Formula, Symmetry, Functional, Surface ionization energy [eV]
(010)-oriented Ba2LaGaSe5 surface, "Ima2, no. 46", r²SCAN, 4.64